Calculated properties

r2SCAN meta-GGA run on VMnB₄ in No. 119 finished: volume of the unit cell (Z = 2) = 93.96 Å³
r2SCAN meta-GGA run on cubic scandium(III) oxide in No. 206 finished: cell volume (80 atoms) = 951.2 Å³, volume per atom = 11.89 Å³
SevenNet-0 (machine-learned potential) run on Ti₄InSn in No. 187 finished: unit-cell volume = 111.4 Å³, number of atoms in the cell = 6
DFT (PBE) run on Ca₂Ni₁₂As₄P₃ in No. 174 finished: unit cell volume = 279.5 Å³, number of atoms in the cell = 21, volume per atom = 13.31 Å³